DFT results

crystal & symmetry & case & method & lowest optical-branch frequency at the BZ center (negative for an imaginary mode) [cm-1] \\
\hline
HfPt$_2$Se$_6$ & No. 148 & keeping the HfPt$_2$S$_6$ lattice & rVV10 & -57.18 \\